Calculated properties

Ag2BrCl5Pb2 (Cm) / DFT (r2SCAN) / unit cell volume 659.2 Å³ / number of formula units Z 2 / volume per atom 32.96 Å³